DFT results

* Fe2IrO6 [P42/mnm]: HSE06 theoretical lowest direct bandgap 0.62 eV
* tetragonal ZnSe$_{2}$ [P-42$_{1}$m]: HSE06 theoretical E$_{gap}$ 2.31 eV
* ScHfZr2N [P4/mmm]: r2SCAN N-site V$_{zz}$ -1.25 ×10²¹ V/m², N quadrupolar asymmetry parameter η$_{Q}$ 0.00, N NQCC (absolute value) 0.618 MHz, N NQR frequency ν$_{NQR}$ (highest line) 0.463 MHz
* monoclinic PuS$_{2}$Br$_{2}$ [C2/m]: r2SCAN+rVV10 mean atomic volume 29.4 Å3/atom
* amorphous SiMgZrYON (22.9 at.% Si, 10.9 at.% Mg, 3.1 at.% Zr, 1.9 at.% Y, 52 at.% O and 9.2 at.% N): r2SCAN+rVV10 (remark: a learned potential made the glass) density 3.124 g/cm^3, Young's modulus 110.552 GPa, mean cationic coordination number ⟨CN⟩ 4.496, average nearest-neighbor bond length 1.867 Å, energy of formation ΔE$_{f}$ -2.777 eV per atom
* tetragonal MgZrRuRh [P4mm]: r2SCAN Rh-site V$_{zz}$ -3.95 ×10²¹ V/m², Rh quadrupolar asymmetry parameter η$_{Q}$ 0.00
* Sr2CuTeO6 [I4/m]: r2SCAN formation enthalpy -2.02 eV per atom
* tetragonal ScMg$_{3}$Pd$_{12}$ [P4/mmm]: r2SCAN Sc-site V$_{zz}$ -0.25 ×10²¹ V/m², Sc quadrupolar asymmetry parameter η$_{Q}$ 0.00, Sc NQCC (absolute value) 1.34 MHz, Sc NQR frequency ν$_{NQR}$ (highest line) 0.288 MHz
* monoclinic Cs$_{2}$Tl$_{3}$Cl$_{5}$ [C2/m]: r2SCAN+rVV10 electron density-of-states effective mass 1.7 m_0, effective DOS N$_{c}$ (T = 300 K) 5.6e+19 cm^-3, energy separation between the two lowest conduction bands 0.32 eV, hole effective mass 3.2 m_0, hole density-of-states effective mass 6.9 m_0, effective density of states in the valence band at 300 K 4.5e+20 cm^-3
* orthorhombic Y$_{4}$SnAsS$_{2}$ [Imma]: r2SCAN N(E$_{F}$) including spin-orbit coupling 0.30 per eV per atom
* monoclinic BOF [Cm]: r2SCAN+rVV10 shifted to the HSE06 gap E$_{onset}$ (direct absorption, α = 1/μm) 9.00 eV, theoretical excess of the optical onset over the energy gap 0.00 eV, E$_{onset}$ (direct absorption, α = 10/μm) 9.00 eV, 589 nm absorption coefficient due to k-conserving transitions 0.00 per μm, ideal solar cell efficiency for a 0.5 μm thick absorber with direct absorption only 0.0 %
* chalcopyrite AgInTe$_{2}$, temperature: 300: r2SCAN+rVV10 phonon thermal conductivity along the c axis at 300 K from r2SCAN Boltzmann transport calculations 1.69 W/(m·K) [experimental value: thermal conductivity = 0.8 W/(m K) (chalcopyrite, polycrystal, total thermal conductivity)]
* MgPd3H [Pm-3m]: r2SCAN ε$_{2}$ at 3 eV excluding the intraband (Drude) term 12, ε$_{2}$ at 5 eV excluding the intraband (Drude) term 3.4
* tetragonal SrLa$_{5}$Ni$_{2}$N$_{6}$ [P4mm]: r2SCAN bulk modulus K 116 GPa
* ScHf2Ni4Ge4 [Immm]: r2SCAN Hf NQCC (absolute value) 856 MHz, Hf NQR frequency ν$_{NQR}$ (highest line) 174 MHz, Ni-site V$_{zz}$ 1.29 ×10²¹ V/m², Ni quadrupolar asymmetry parameter η$_{Q}$ 0.95, Ni NQCC (absolute value) 5.06 MHz, Ni NQR frequency ν$_{NQR}$ (highest line) 2.88 MHz
* monoclinic Y$_{6}$Te$_{5}$Se [C2/m]: r2SCAN+rVV10 bare plasma frequency ω$_{pl}$ 1.82 eV, root-mean-square Fermi velocity 3.54 ×10⁵ m/s, figure of merit ρ$_{0λ}$ 57.3 ×10⁻¹⁶ Ω m², lowest free-carrier plasma energy 1.65 eV, Drude plasma energy (maximum over directions) 2.06 eV, resistivity–mean free path product along the best axis 46.1 ×10⁻¹⁶ Ω m²